Simulation summary

Q: What does r2SCAN meta-GGA give for Al3 Cu2 Ni1 Ti1 Y2 (space group Amm2)?
A: The electron-phonon coupling constant λ is 0.740 and the electrons' mean free path at 300 K is 2.117 nm.

Task: estimate the r2SCAN meta-GGA result for Au1 C2 Rb1 (space group P4_2/mmc).
Answer: volume 27 Å³/atom

Q: What does r2SCAN with spin–orbit coupling give for electrons in chalcopyrite LiGaTe2 (space group I-42d)?
A: The Seebeck coefficient at 300 K (doping 1e+18 per cm³) is -564 μV/K, the Seebeck coefficient at 300 K (doping 1e+19 per cm³) is -367 μV/K, the Seebeck coefficient at 300 K (doping 1e+20 per cm³) is -187 μV/K and the Seebeck coefficient at 300 K (doping 1e+21 per cm³) is -73 μV/K.

Task: estimate the HSE06 hybrid DFT result for Na2ZnAlF7 (space group Imma).
Answer: computed least direct gap 7.37 eV and computed band gap with spin-orbit coupling 7.37 eV

Q: What does r2SCAN shifted to the HSE06 gap give for Al2 As3 K3 O12 (space group Pna2_1)?
A: The refractive index at 589 nm (along a) is 1.57, the refractive index at 589 nm (along b) is 1.56 and the refractive index at 589 nm (along c) is 1.56.

Q: What does r2SCAN+U give for O5 Si1 V2 (space group Fddd)?
A: The Neel temperature is 205 K, the mean field temperature is 501 K, the Curie Weiss temperature is -377 K, the magnon bandwidth is 145 meV, the fastest magnon speed is 38 km/s and the slowest magnon speed is 16 km/s.

Q: What does r2SCAN meta-GGA give for Ag1 S1 Se1 Y1 (space group R-3m)?
A: The mean Bader charge (Ag) is 0.32 e, the mean Bader charge (Y) is 2.02 e, the mean Bader charge (Se) is -1.02 e and the mean Bader charge (S) is -1.32 e.

Task: estimate the r2SCAN shifted to the HSE06 gap result for KNaRuF6 (space group P-31c).
Answer: computed onset above band gap 0.07 eV, onset of direct absorption at 10 per μm 6.40 eV, direct absorption at 589 nm 0.00 per μm and efficiency of an ideal solar cell 0.5 μm thick by direct absorption 2.5 %